Calculated properties

Calculations on Na3FeO3 (P21/c) with r2SCAN+U yield an energy above the convex hull of 0.0 meV atom⁻¹ and a volumetric mass density of 3.04 g/cm3.

With PET-OMat-S (machine-learned potential), we obtain for ordered Sn0.25Si0.375Ge0.375 (Pm) a bulk modulus B_0 of 58 GPa.

Calculations on BeCu2SiTe4 (I-42m) with HSE06 yield a computed band gap of 0.82 eV.

With r2SCAN, we obtain for the cerium magnesium technetium nitride CeMgTcN3 (P2_1/m) an energy above the convex hull of 73 meV atom⁻¹, a cohesion energy of 5.35 eV atom⁻¹ and a volumetric mass density of 6.96 g/cm3.

With r2SCAN, we obtain for the strontium gold gallium germanide Sr2Au4Ga3Ge (P-4m2) a L* value of 86, a colour parameter a* of -1, a b* value of 4 and a metric chroma C*_ab of 4.

Calculations on ordered Rb2K0.5Na0.5Sb (P-6m2) with PET-OMAD-S (machine-learned potential) yield a min. optical phonon freq. at Γ (imag. as negative) of 34.10 cm-1.

With r2SCAN, we obtain for the Ca-Y-Mg compound Ca3YMg4 (P4/mmm) an intraband plasma frequency of 4.30 eV, a root-mean-square Fermi velocity of 5.43 ×10⁵ m/s, a λ × ρ_0 of 15.2 ×10⁻¹⁶ Ω m², a plasma frequency along the direction where it is lowest of 3.89 eV, a maximum plasma energy ħω_p of 4.48 eV and a ρλ along the most favorable axis of 14.4 ×10⁻¹⁶ Ω m².

With r2SCAN, we obtain for the Au-In compound Au6In (R-3) an intraband plasma frequency of 8.02 eV, a root-mean-square Fermi velocity of 12.4 ×10⁵ m/s, a λ × ρ_0 of 9.75 ×10⁻¹⁶ Ω m², a plasma frequency along the direction where it is lowest of 7.77 eV, a maximum plasma energy ħω_p of 8.14 eV and a ρλ along the most favorable axis of 9.75 ×10⁻¹⁶ Ω m².

With r2SCAN+rVV10 with HSE06 band edges, we obtain for Pm-3m ScAl3(110) on Pnma Sb2Se3(100) (remark: this method failed a lab check: a barrier's change between two metals on one substrate) a φ_Bn of 0.34 eV and a φ_Bp of 1.00 eV.

With r2SCAN+rVV10, we obtain for a bilayer with WSeS on top of phosphorene an interlayer binding energy of 18.59 meV Å⁻², a d_int of 3.397 Å and an interfacial dipole shift of -0.027 eV.

With r2SCAN+rVV10, we obtain for the strontium iridium bismuth nitride Sr2IrBiN (P4/mmm) a number of 2p electrons per nitrogen atom in filled states of 4.2 and a DOS-weighted average of E − E_F over occupied N 2p states of -4.85 eV.

With r2SCAN, we obtain for the Sc-Mg-Co compound ScMgCo4 (F-43m) an ε_2^inter(0.5 eV) of 52, an ε_2^inter(0.75 eV) of 69, an ε_2^inter(1 eV) of 57, an ε_2^inter(1.25 eV) of 41, an ε_2^inter(1.5 eV) of 27 and an ε_2^inter(2 eV) of 18.

With GFN1-xTB (tight binding), we obtain for CGe2 (Imm2) a volume per atom of 16.1 Å^3/atom.

Calculations on the barium magnesium chromium oxide BaMgCr2O8 (P-3m1) with r2SCAN with spin–orbit coupling yield a valence-band spin splitting of 0.00 meV, a valence-band spin-splitting coefficient α of 0.00 eV Å, a spin splitting of the conduction band of 0.00 meV and a k-linear conduction-band spin-splitting coefficient of 0.00 eV Å.

Calculations on Ba2Nb2O7 (C2/m) (at 300 K) with r2SCAN yield a lattice thermal conductivity κ_L of an individual 100 nm crystallite along the a axis of 2.2 W/m-K, a single-grain lattice thermal conductivity κ_l (b axis, 100 nm grain) of 1.3 W/m-K and a c-axis lattice thermal conductivity of a single 100 nm grain of 1.5 W/m-K.

Calculations on the potassium sodium manganese sulfide KNaMnS3 (Cmcm) with r2SCAN+rVV10 yield a μ_0M_s of 0.24 T and a DOS spin polarization at E_F of 100 %.

Calculations on MoOF4 (molybdenum oxytetrafluoride) (P2_1/c) with HSE06 yield a computed smallest direct band-gap energy E_g,dir of 5.59 eV and a computed electronic band gap E_g with SOC included of 5.56 eV.

Calculations on Bi on Hf's site in Sc4Hf3O12 (P-1) with r2SCAN, against HSE06's band edges yield a donor ionisation energy (E_C − E_D) of 3.95 eV, a defect acceptor level above the valence band edge of 2.07 eV and an ionization energy of the deepest defect level, measured from the nearer band edge of 2.07 eV.

Calculations on the (Fe_Ga + F_i) complex in wurtzite gallium nitride with HSE06 (remark: Fe_Ga–F_i(+1) can rearrange into a lower defect; Fe_Ga–F_i can rearrange into a lower defect; shallow levels aren't counted) yield a highest stable charge state of 1 e.

With PBEsol, we obtain for rhombohedral potassium niobate (+4.5% uniaxial deformation along [11-20], cell otherwise fixed) a computed band gap of 2.24 eV.

Calculations on a (001)-oriented surface of α-sodium thiophosphate (terminated by 2 S, with Na beneath) with r2SCAN yield an isotropic part of the surface stress tensor (positive for tension) of 0.8 N/m.

With r2SCAN shifted to the HSE06 gap with spin–orbit coupling, we obtain for PbTeF6 (P21/c) a static index of refraction (electronic only) of 1.74, an ε_∞ of 3.01, a n at 589 nm of 1.76, an optical birefringence (λ → ∞) of 0.070, an optical anisotropy Δn (589 nm) of 0.077 and an Abbe number of 35.

With r2SCAN, we obtain for Na2LiInF6 (P21/c) an energy above the convex hull of 14 meV atom⁻¹, a cohesion energy of 4.11 eV atom⁻¹ and a volumetric mass density of 3.90 g/cm3.

With r2SCAN with spin–orbit coupling, we obtain for p-type conduction in ordered Mg0.75Cd0.25Se (P-43m) a thermopower at 600 K for a doping level of 1e+18 cm⁻³ of 695 uV/K, a thermopower at 600 K for a doping level of 1e+19 cm⁻³ of 497 uV/K, a thermopower at 600 K for a doping level of 1e+20 cm⁻³ of 303 uV/K and a thermopower at 600 K for a doping level of 1e+21 cm⁻³ of 139 uV/K.

With AM05, we obtain for the Ni-Ag-Cu compound Ni2AgCu5 (Pmm2) (-3% uniaxial deformation along [100]) a computed band gap of 0.00 eV.

Calculations on the barium manganese gallium selenide Ba2MnGaSe5 (Cmc2_1) with HSE06 yield a computed band gap of 0.18 eV.

Calculations on GaAs (gallium arsenide) (P4_2/mnm) with r2SCAN with spin–orbit coupling (remark: The undoped crystal's own electrons and holes change the coefficient by 10 μV/K or more up to 10¹⁸ per cm³ at 900 K, and the second set's often at heavier doping and lower temperature too. Those values hang on the gap, and on giving electrons and holes the same relaxation time. r2SCAN usually makes a gap too narrow. HSE06 gives these bands a gap of 1.24 eV) yield an a-axis electrical conductivity per relaxation time σ/τ of the undoped material at 600 K of 0.00066 ×10¹⁸ per Ω m s, an a-axis electrical conductivity per relaxation time σ/τ of the undoped material at 900 K of 0.025 ×10¹⁸ per Ω m s, a c-axis electrical conductivity per relaxation time σ/τ of the undoped material at 600 K of 0.00040 ×10¹⁸ per Ω m s and a c-axis electrical conductivity per relaxation time σ/τ of the undoped material at 900 K of 0.016 ×10¹⁸ per Ω m s.

With r2SCAN, we obtain for melilite-type Be2Er2GeO7 a m_e* of 0.49 m_e.

With r2SCAN, we obtain for the nickel cadmium phosphide Ni4CdP3 (Imm2) a hyperbolic window width of 0.00 eV and an average interband ε₂ between 800 and 2500 nm of 39.

With MACE-MPA-0 (machine-learned potential), we obtain for neutral V_Ni (site 2 of 3) in Pt-Ni-Ag-Al compound PtNi6AgAl8 (Cmmm) (vs. pure elements, 32 atoms/cell) an E_form of 1.22 eV.

With PBE0, we obtain for the (V_O + H_i) complex in polar orthorhombic hafnia (Pca2_1) (remark: the atom fills the vacancy) a binding energy E_b (V_O⁰ + H_i¹⁺ -> (V_O-H_i)¹⁺, positive if bound) of 2.70 eV.

With r2SCAN, we obtain for PtGa2 (P4/n) a volumetric mass density of 10.85 g/cm3, an E_hull (compound itself excluded from the hull) of 68 meV atom⁻¹, a cohesion energy of 4.35 eV atom⁻¹ and an electronic density of states at the Fermi level N(E_F) of 0.27 per eV per atom.